[r2SCAN] TaFe2Ru9Ga6 in P-31m, (10-10) surface: surface energy = 2.14 J/m2
[r²SCAN with HSE06 band edges] LiNb3O8 in Cmcm, substitutional Mg impurity at the Li site, in the growth limit that most favours this defect (remark: further charges may be stable): formation energy with Fermi level at valence band top (charge +1) = -2.71 eV